DFT results

Within r2SCAN, YCuF6 (R-3) is found to have a m$_e$* (DOS) of 34 m_0, an effective density of states in the conduction band at 300 K of 5e+21 per cm³, a separation between the lowest conduction band and the next one of the same spin of 0.00 eV, an effective hole mass of 22 m_0, a density-of-states mass m$_d$* for holes of 19 m_0 and an effective valence band density of states (300 K) of 2.1e+21 per cm³.
Within DD-r²SCANH, tetragonal CuIn$_4$AlSe$_8$ (P-42m) is found to have a calculated E$_g$ of 1.4 eV.
Within r²SCAN+rVV10, monoclinic CsRbTiS$_3$ (C2/m) is found to have an elastic constant C$_{11}$ of 34.9 GPa, an elastic constant C$_{12}$ of 7.9 GPa, an elastic constant C$_{13}$ of 15.5 GPa, an elastic constant C$_{22}$ of 37.9 GPa, an elastic constant C$_{23}$ of 8.5 GPa and an elastic constant C$_{33}$ of 43.6 GPa.
The point defect S$_{O}$ in alpha-quartz silica (P3$_2$21) was studied in r2SCAN (remark: at or just beyond a band edge in HSE06), where its acceptor level (0/-) above E$_v$ equals 7.15 eV.